Computed values

Within r2SCAN+rVV10 and HSE06, RbVP2S7 in C2, monoclinic is found to have a highest electromechanical coupling k² in the thickness-shear mode of 6.0 %, a maximum clamped-film piezoelectric constant e_31,f of 0.39 C m⁻² and a maximum harvesting FOM (e_31,f)²/(ε_0ε_r) of 1.3 GPa.

NdPO4 in P6_222, hexagonal was studied in r²SCAN, where its highest electromechanical coupling k² in the thickness-shear mode equals 0.0 %, its maximum clamped-film piezoelectric constant e_31,f equals 0.03 C m⁻² and its maximum harvesting FOM (e_31,f)²/(ε_0ε_r) equals 0.02 GPa.